First-principles data

Q: What does DFT-PBEsol give for B4Nb3W [Cm]?
A: The unit cell volume is 174.9 Å³, the number of formula units Z is 2 and the volume per atom is 10.93 Å³.

Task: estimate the rMS-RPBEl result for Ge7Si [P-4m2].
Answer: unit cell volume 182.0 Å³, number of atoms in the cell 8 and volume per atom 22.75 Å³

Q: What does DFT-PBEsol give for MoO2PbS [P4/mmm]?
A: The unit cell volume (5 atoms) is 76.61 Å³.

Task: estimate the DFT-PBE result for TiAl (titanium aluminide) [R-3m].
Answer: unit-cell volume (hexagonal axes, Z = 3) 100.8 Å³ and volume per atom 16.81 Å³

Q: What does DFT (r2SCAN) give for ScW2N4 [P-3m1]?
A: The unit cell volume is 79.31 Å³ and the number of formula units Z is 1.

Q: What does r²SCAN+D4 give for YCl2 [C2/m]?
A: The cell volume (Z = 8) is 624.7 Å³.

Q: What does DFT (r2SCAN) give for gamma-phase Ni2Zn11?
A: The unit cell volume is 685.4 Å³ and the number of formula units Z is 4.

Task: estimate the r²SCAN+U result for MnB4O7 (manganese tetraborate) [Cmcm].
Answer: unit cell volume (48 atoms) 375.8 Å³

Q: What does DFT (r2SCAN) give for Cs6FeMo2O10 [P1]?
A: The conventional cell volume (Z = 2) is 1004 Å³ and the volume per atom is 26.43 Å³.

Task: estimate the r²SCAN+rVV10 result for RbRu2S2 [I4/mmm].
Answer: volume of the unit cell (Z = 2) 199.5 Å³

Q: What does DFT (r2SCAN) give for Ac2LiO6Rh [C2/m]?
A: The unit cell volume (Z = 2) is 249.6 Å³.

Q: What does PBEsol+D3 give for AlCu2InSe4 [I-4]?
A: The unit cell volume is 362.6 Å³, the number of formula units Z is 2 and the volume per atom is 22.66 Å³.

Q: What does SG4 give for Au8Pd [I4/mmm]?
A: The unit cell volume (18 atoms) is 299.0 Å³ and the volume per atom is 16.61 Å³.

Task: estimate the DFT (r2SCAN) result for Ag2RaSiS4 [I-42m].
Answer: cell volume V (Z = 2) 380.9 Å³

Task: estimate the r²SCAN+U result for Co2GaLi3O6 [P-3m1].
Answer: volume of the conventional unit cell (12 atoms) 98.76 Å³

Q: What does PET-MAD-S 1.6+D3(BJ) (machine-learned potential) give for Ca4SSe3 [Pmmm]?
A: The unit-cell volume (8 atoms) is 199.7 Å³.

Task: estimate the hybrid DFT (HSE06) result for In3SnGe2Sb3 [R3].
Answer: volume of the unit cell (hexagonal axes, Z = 3) 736.0 Å³

Task: estimate the hybrid DFT (HSE06) result for CdPb2SnTe4 [R3m].
Answer: unit cell volume (hexagonal axes, 24 atoms) 773.8 Å³ and volume per atom 32.24 Å³

Q: What does DFT (r2SCAN) give for beta-Fe2O5P [I4_1/amd]?
A: The unit cell volume is 357.4 Å³ and the number of formula units Z is 4.

Task: estimate the r²SCAN+rVV10 result for As4GaInMn3 [P3m1].
Answer: volume of the unit cell 1405 Å³ and number of atoms in the cell 72

Q: What does DFT (r2SCAN) give for In3Zr5 [Cmmm]?
A: The volume of the conventional unit cell is 356.3 Å³, the number of atoms in the cell is 16 and the volume per atom is 22.27 Å³.

Q: What does SOGGA11 give for SbSnV6 [Pm-3]?
A: The cell volume is 127.2 Å³ and the number of formula units Z is 1.

Q: What does DFT-PBEsol give for Cd4HgS5 [P3m1]?
A: The volume of the unit cell is 499.2 Å³ and the number of formula units Z is 2.

Task: estimate the DFT-PBE result for rutile niobium dioxide.
Answer: volume of the unit cell (6 atoms) 71.88 Å³ and volume per atom 11.98 Å³